## LaTaON2 (lanthanum tantalum oxynitride) (Pm, monoclinic)
r2SCAN results
volume of the conventional unit cell: 135.0 Å³
number of formula units Z: 2

## B1 Be2 F2 K1 O3 (R-3c, rhombohedral)
PBEsol results
volume of the conventional unit cell (hexagonal axes, 54 atoms): 634.7 Å³

## Ge1 Pd2 (P4/nmm, tetragonal)
MS2 results
volume of the conventional unit cell (Z = 2): 91.04 Å³

## Ba1 Li2 Te2 (I4/mmm, tetragonal)
r2SCAN results
volume of the conventional unit cell (Z = 2): 286.7 Å³
volume per atom: 28.67 Å³

## Co1 Ni1 Sc2 Zn2 (Pmna, orthorhombic)
PET-OMat-S (machine-learned potential) results
volume of the conventional unit cell (Z = 2): 181.4 Å³

## Hg1 In1 Te4 Tl1 (I-4, tetragonal)
r2SCAN+rVV10 results
volume of the conventional unit cell: 495.5 Å³
number of atoms in the cell: 14

## cubic aluminium arsenide
LAK results
volume of the conventional unit cell (8 atoms): 188.3 Å³

## Hf3 N8 Zr3 (R-3m, rhombohedral)
PBEsol results
volume of the conventional unit cell (hexagonal axes): 552.8 Å³
number of formula units Z: 3

## cubic perovskite cadmium zirconate
LAK results
volume of the conventional unit cell (Z = 1): 70.70 Å³

## Ge1 O2 Sn1 (Cmc21, orthorhombic)
LDA results
volume of the conventional unit cell: 245.6 Å³
number of formula units Z: 4
volume per atom: 15.35 Å³

## Sr2Pt2Al3GaSi2 (C2)
SG4 results
volume of the conventional unit cell (20 atoms): 385.4 Å³
volume per atom: 19.27 Å³

## B2 TaRu
PBE results
volume of the conventional unit cell: 31.98 Å³
number of atoms in the cell: 2

## Fe3 Ni1 P2 (Pmn21, orthorhombic)
PBEsol results
volume of the conventional unit cell (12 atoms): 126.9 Å³

## Pb2InTaO6 (I4/m)
r2SCAN results
volume of the conventional unit cell (Z = 2): 274.1 Å³

## Al1 Ge2 Mo1 N5 (Imm2, orthorhombic)
r2SCAN results
volume of the conventional unit cell: 391.7 Å³
number of atoms in the cell: 36

## Ag1 Al4 Cu1 Si2 Sr2 (C2, monoclinic)
HSE06 results
volume of the conventional unit cell (Z = 2): 403.9 Å³

## Pb1 S6 Si2 Sn1 (P312, trigonal)
rVV10 results
volume of the conventional unit cell (10 atoms): 245.5 Å³
volume per atom: 24.55 Å³

## N5 O2 Sc7 (P-1, triclinic)
r2SCAN results
volume of the conventional unit cell (14 atoms): 157.2 Å³

## La3 Mg1 S1 (Pmmm, orthorhombic)
optB86b-vdW results
volume of the conventional unit cell (Z = 1): 160.3 Å³
volume per atom: 32.05 Å³

## As4 Hf1 Nb1 Ti4 Zr2 (Amm2, orthorhombic)
PBEsol results
volume of the conventional unit cell: 401.9 Å³
number of formula units Z: 2

## TiOF2 (P4/mmm)
AM05 results
volume of the conventional unit cell: 56.11 Å³
number of formula units Z: 1

## Cd1 Co1 S2 (P3m1, trigonal)
r2SCAN results
volume of the conventional unit cell (Z = 1): 86.76 Å³

## Mo1 Nb2 V1 (Fm-3m, cubic)
rSCAN results
volume of the conventional unit cell (16 atoms): 258.6 Å³

## B4 Co1 Fe2 La2 Pt1 (C222, orthorhombic)
PET-MAD-S 1.6 (machine-learned potential) results
volume of the conventional unit cell: 282.1 Å³
number of atoms in the cell: 20

## Li2Ba3Si2 (Pbcm)
r2SCAN results
volume of the conventional unit cell: 848.4 Å³
number of atoms in the cell: 28
volume per atom: 30.30 Å³

## 1T-hafnium(IV) telluride
rev-vdW-DF2 results
volume of the conventional unit cell (3 atoms): 89.58 Å³

## Cl4 Na1 Sc1 (Pbcn, orthorhombic)
r2SCAN+rVV10 results
volume of the conventional unit cell: 590.6 Å³
number of formula units Z: 4

## Fe2 Si1 Ti1 (Cmcm, orthorhombic)
r2SCAN results
volume of the conventional unit cell (16 atoms): 181.0 Å³
volume per atom: 11.31 Å³

## Cu1 O4 Pb2 Zn1 (P4/mmm, tetragonal)
MACE-MPA-0 (machine-learned potential) results
volume of the conventional unit cell (8 atoms): 130.3 Å³
volume per atom: 16.29 Å³

## Ti3Al5 (Fmm2)
AM05 results
volume of the conventional unit cell (Z = 4): 514.2 Å³

## Al1 Ga3 Ge4 Mn4 (I4mm, tetragonal)
PET-OMat-S (machine-learned potential) results
volume of the conventional unit cell: 361.8 Å³
number of formula units Z: 2
volume per atom: 15.08 Å³

## Ni6In2N (Fm-3m)
r2SCAN results
volume of the conventional unit cell: 428.7 Å³
number of atoms in the cell: 36
volume per atom: 11.91 Å³